| Compound | Symmetry | System | Functional | Two-signed Seebeck coefficient at 600 K [μV/K] |
|---|---|---|---|---|
| PbTe | P63/mmc | temperature: 600, bands: hse06, doping: 20 | Boltzmann transport in two models of scattering (r2SCAN's bands fitted to HSE06's, with spin-orbit coupling) | -39 |